DFT results

HfTeHBr in R3m | optPBE-vdW | unit cell volume (hexagonal axes): 260.5 Å³ | number of formula units Z: 3
Ti3CO8 in P1 | SevenNet-0 (machine-learned potential) | unit cell volume (Z = 1): 240.7 Å³ | volume per atom: 20.06 Å³
USmN$_{2}$ in #123 | r2SCAN meta-GGA | unit cell volume (4 atoms): 61.68 Å³
AuLiSe in #63 | BEEF-vdW (remark: doubtful: it relaxed to a cell whose proportions differ from the given one's by over 8%) | unit cell volume: 309.7 Å³ | number of formula units Z: 4
PtPdSr$_{2}$ in #160 | WC | unit cell volume (hexagonal axes, 12 atoms): 378.7 Å³
MnRh$_{5}$ in #164 | rVV10 | unit cell volume (6 atoms): 84.24 Å³
MgMn4Ge3 in P63/mmc | r2SCAN meta-GGA | unit cell volume: 731.0 Å³ | number of formula units Z: 6
CrAlMnO$_{4}$ spinel in #74 | r²SCAN+U | unit cell volume: 288.4 Å³ | number of atoms in the cell: 28 | volume per atom: 10.30 Å³
Ga$_{2}$NAs in #160 | DFT (PBEsol) | unit cell volume (hexagonal axes): 199.7 Å³ | number of atoms in the cell: 12 | volume per atom: 16.64 Å³
Au$_{2}$V$_{2}$Nb in #139 | r2SCAN meta-GGA | unit cell volume (10 atoms): 163.1 Å³
WTaSi$_{4}$ in #181 | r2SCAN meta-GGA | unit cell volume: 249.1 Å³ | number of atoms in the cell: 18
GaAl$_{3}$N$_{4}$ in #115 | DFT-LDA | unit cell volume (8 atoms): 84.71 Å³ | volume per atom: 10.59 Å³
CrTi$_{3}$B$_{4}$ in #47 | r2SCAN meta-GGA | unit cell volume (Z = 1): 80.24 Å³
NiCoB in #69 | DFT (PBEsol) | unit cell volume: 201.2 Å³ | number of formula units Z: 8 | volume per atom: 8.383 Å³
MnCu4In in F-43m | r²SCAN+rVV10 | unit cell volume (Z = 4): 325.9 Å³
4H-Si | DFT-LDA | unit cell volume (8 atoms): 157.8 Å³ | volume per atom: 19.73 Å³